DFT results

According to DFT-HSE06, Ga3Al5O12 (R3) has a volume of the unit cell (hexagonal axes) of 534.0 Å³ and a number of formula units Z of 3.